Simulation summary

Compound; Method; d_min (film–substrate) [Å]; Dipole potential step across the interface [eV]
hexagonal Ti2AlC(0001)/orthorhombic Sb2S3(100) interface; r2SCAN+rVV10; 2.30; 0.148